1. C14H16O4S (P-1, #2): r2SCAN+rVV10 energy above hull 180 meV/atom, cohesive energy 4.82 eV/atom, density 1.51 g/cm³